Simulation summary

When the (100) facet of Au2Ag (#63) (film 10.2 angstroms in thickness) is calculated with r2SCAN+D3(BJ), the surface formation energy is 1.43 J m⁻². When the (10-10) facet of LaAl2Ge2 (#164) (half a layer of La termination above AlGe) is calculated with r2SCAN, the surface formation energy is 1.05 J m⁻². We ran r2SCAN on the (02-3) facet of Gd8MnAl7O24 (#2) and found that its surface formation energy is 1.44 J m⁻². When the (11-20) surface of HfZrNb2N4 (P3m1) (6.1 Å film) is calculated with r2SCAN+D3(BJ)-ATM, the surface formation energy is 2.77 J m⁻². When the (11-20) facet of SrPtTeO6 (#149) (film 5.2 angstroms in thickness) is calculated with LDA (remark: doubtful: it includes the strain energy of another functional's geometry), the surface formation energy is 1.54 J m⁻². We ran r2SCAN on the (111) surface of AgPt5S8 (F-43m) and found that its surface formation energy is 0.65 J m⁻². We ran r2SCAN+rVV10 on the (100) facet of YSc2Te4 (#12) (half a layer of Y termination above Te) and found that its surface formation energy is 0.86 J m⁻². When the (311) surface of L12 TaIr3 (Pm-3m) (3.5 Å film) is calculated with PBEsol, the surface formation energy is 3.57 J m⁻². When the (031) facet of BaMg5Tl2 (#71) is calculated with r2SCAN, the surface formation energy is 0.70 J m⁻². We ran r2SCAN on the (100) facet of SrMgGe (#62) and found that its surface formation energy is 0.80 J m⁻². When the (100) surface of Pd2Au2Bi (P4/mbm) (7.2 Å film) is calculated with r2SCAN (remark: doubtful: the cells may differ in a second way, such as a distortion that only some of them made, so their differences needn't come from the stated change), the surface formation energy is 0.81 J m⁻². We ran r2SCAN+rVV10 on the (10-11) facet of Bi2Sb2S3 (#166) (remark: perhaps lowered by a distortion) and found that its surface formation energy is 0.48 J m⁻².